Calculated properties

Ir1 O4 Ru1 (space group No. 65), [010] axis strained by +3%, remaining dimensions unchanged by optB88-vdW -> average DOS within approximately ±0.2 eV of the Fermi level 0.507 states/eV per atom, strain energy 13.80 meV per atom, uniaxial normal stress (compression negative) 13.04 GPa
O2 Pb1 (space group No. 141), (100) in-plane biaxial strain of +3% by optB88-vdW -> average DOS within approximately ±0.2 eV of the Fermi level 0.678 states/eV per atom
Sc3 Sn1 (space group No. 194) by DFT (PBEsol) -> average DOS within approximately ±0.2 eV of the Fermi level 1.795 states/eV per atom
Cu1 V5 (space group No. 65) by DFT (PBEsol) -> average DOS within approximately ±0.2 eV of the Fermi level 1.208 states/eV per atom, Hill-averaged shear modulus G_H 56.46 GPa, Young's modulus (Voigt–Reuss–Hill average) 154.3 GPa, Voigt-Reuss-Hill Poisson ratio ν_VRH 0.366, longitudinal wave velocity of the polycrystalline aggregate 6.208 km/s, polycrystalline shear wave velocity 2.850 km/s
C1 Ga2 La1 Mo2 (space group No. 123), cell parameters taken from LaMo₂Si₂C by DFT (PBEsol) -> average DOS within approximately ±0.2 eV of the Fermi level 0.553 states/eV per atom
Hf1 Mo1 O6 Sr2 (space group No. 225), cell parameters taken from Ba₂HfMoO₆ by AM05 (remark: doubtful: the cells may be in different spin or electronic states, so their differences needn't come from the stated change) -> average DOS within approximately ±0.2 eV of the Fermi level 0.431 states/eV per atom
Ba1 Ir1 O6 Pb1 (space group No. 149) by DFT-LDA -> average DOS within approximately ±0.2 eV of the Fermi level 0.883 states/eV per atom, highest spin magnetic moment among all atomic sites 0.000 μ_B
B2 CoFe, (110) in-plane biaxial strain of +2.4% by HISS -> average DOS within approximately ±0.2 eV of the Fermi level 0.121 states/eV per atom, spin polarisation near the Fermi level 81.93 %, highest spin magnetic moment among all atomic sites 3.437 μ_B, strain energy 15.79 meV per atom, average in-plane normal stress (+ tensile, − compressive) 8.573 GPa [observed: unstrained CoFe (Pm-3m): ordered moment 2.9 μB (for Fe)]
Mn1 Ni4 Pt1 Ru2 (space group No. 123), cell parameters taken from MnFe₂PtNi₄ by mBEEF (remark: doubtful) -> average DOS within approximately ±0.2 eV of the Fermi level 1.201 states/eV per atom, spin polarisation near the Fermi level 27.62 %, highest spin magnetic moment among all atomic sites 3.323 μ_B
Fe1 Pt5 Zn4 (space group No. 123) by HSE12 -> average DOS within approximately ±0.2 eV of the Fermi level 0.198 states/eV per atom, spin polarisation near the Fermi level -9.70 %, highest spin magnetic moment among all atomic sites 3.528 μ_B
Nb8 Ru1 (space group No. 139) by MN12-L -> average DOS within approximately ±0.2 eV of the Fermi level 0.952 states/eV per atom
Hf1 Ru2 Ti1 (space group No. 225), (001) in-plane biaxial strain of +2.4% by PBEsol+SOC -> average DOS within approximately ±0.2 eV of the Fermi level 0.241 states/eV per atom, average electron speed at the Fermi level 4.096 10⁵ m/s
B1 C1 In2 Ni2 Rh4 (space group No. 139) by hybrid DFT (HSE06) -> average DOS within approximately ±0.2 eV of the Fermi level 0.330 states/eV per atom
Ru2 Ti3 (space group No. 123) by rMS-RPBEl -> average DOS within approximately ±0.2 eV of the Fermi level 0.578 states/eV per atom
Al2 Fe3 Ga1 (space group No. 164) by HSE12s -> average DOS within approximately ±0.2 eV of the Fermi level 0.311 states/eV per atom, spin polarisation near the Fermi level -46.19 %, highest spin magnetic moment among all atomic sites 2.746 μ_B
Ag1 Al1 Cu1 Mn1 (space group No. 216), (001) in-plane biaxial strain of -1% by DFT-LDA -> average DOS within approximately ±0.2 eV of the Fermi level 0.348 states/eV per atom, average electron speed at the Fermi level 7.433 10⁵ m/s, spin polarisation near the Fermi level -5.37 %, highest spin magnetic moment among all atomic sites 3.326 μ_B, magneto-crystalline anisotropy energy per atom (positive values indicate an easy axis) -0.003 meV per atom, MCA energy density (+ easy axis, − easy plane) -0.034 MJ/m³
Cs1 Sb1 Sn1 (space group No. 12) by WC -> average DOS within approximately ±0.2 eV of the Fermi level 0.154 states/eV per atom
Ca1 In2 La1 Rh4(112̄0) surface (space group No. 187), 6.8-Å-thick slab by DFT (PBEsol) -> average DOS within approximately ±0.2 eV of the Fermi level 0.962 states/eV per atom
Ge2 Sn1 Te2 Ti1 (space group No. 99), [001] axis strained by +2.4%, remaining dimensions unchanged by hybrid DFT (HSE06) -> average DOS within approximately ±0.2 eV of the Fermi level 0.340 states/eV per atom, strain energy 3.447 meV per atom, uniaxial normal stress (compression negative) 1.888 GPa
Cd6 Ni2 Pt1 (space group No. 164) by vdW-DF3-opt2 -> average DOS within approximately ±0.2 eV of the Fermi level 0.462 states/eV per atom
Hf2PdNi3Al2 (space group P3m1), (11-20) surface, 10.2 Å film by hybrid DFT (HSE06) -> average DOS within approximately ±0.2 eV of the Fermi level 0.453 states/eV per atom
Ba2 Pd1 Sr3 (space group No. 71), (001) in-plane biaxial strain of -0.8% by DFT (r2SCAN) -> average DOS within approximately ±0.2 eV of the Fermi level 0.883 states/eV per atom, strain energy 0.600 meV per atom, average in-plane normal stress (+ tensile, − compressive) -0.255 GPa
Co2 Ni3 Pt5 (space group No. 12), (001) in-plane biaxial strain of +1.6% by PBEsol+SOC -> average DOS within approximately ±0.2 eV of the Fermi level 1.317 states/eV per atom, highest spin magnetic moment among all atomic sites 1.897 μ_B, magnitude of the largest atomic orbital magnetic moment 0.103 μ_B
As1 Cl1 Fe2 (space group No. 160) by DFT (PBEsol) -> average DOS within approximately ±0.2 eV of the Fermi level 0.604 states/eV per atom, average electron speed at the Fermi level 1.296 10⁵ m/s, spin polarisation near the Fermi level -34.54 %, highest spin magnetic moment among all atomic sites 2.812 μ_B